TiMoC2 (space group R-3m) / r²SCAN / formation energy per atom -0.52 eV per atom
Ga4AlSb5 (space group Cm), +1.5% uniaxial strain along [0001] / PBEsol (remark: doubtful: it relaxed to a cell whose proportions differ from the given one's by over 8%) / theoretical smallest direct gap 0.073 eV; vs observed: Al0.2Ga0.8Sb (alloy, F-43m): band gap 0.94 eV (300 K, cast ingot, p-type 8.6e17 to 2.8e18 cm-3, optical)
LuCo5P3 (space group Pnma) / r²SCAN / shortest Co–P bond length 2.13 Å / shortest Lu–P bond length 2.74 Å
β-Ga2O3(010) covered by VB / r²SCAN / interfacial energy σ 2.65 J m-2